First-principles data

Crystal & Symmetry & Functional & Average volume per atom [Å^3/atom] \\
\hline
Sr₂PdTeO₆ & C2/m & PET-OMAD-S (machine-learned potential) & 14.0 \\